Computed values

Calculations on Co1 Pd1 Zn1 Zr1 (#216) with r2SCAN+SOC yield a MAE density of -0.52 MJ/m³ and a magnetocrystalline energy of -0.20 meV per magnetic atom.
With r2SCAN+SOC, we obtain for Mn1 O9 Sr3 Ti2 (#164) a MAE density of 0.0012 MJ/m³ and a magnetocrystalline energy of 0.0013 meV per magnetic atom.
Calculations on Mn1 Ni6 Pt5 (#65) with r2SCAN+SOC yield a MAE density of 0.93 MJ/m³, a magnetocrystalline energy of 0.13 meV per magnetic atom, an anisotropy field Ba of 2.9 T, a κ (magnetic hardness) of 1.36, a BH_max limit of 125 kJ/m³ and a spin magnetisation of 0.79 T.
Calculations on Ir1 Pt8 V2 (#12) with r2SCAN+SOC yield a MAE density of 4.66 MJ/m³, a magnetocrystalline energy of 2.4 meV per magnetic atom and a spin magnetisation of 0.12 T.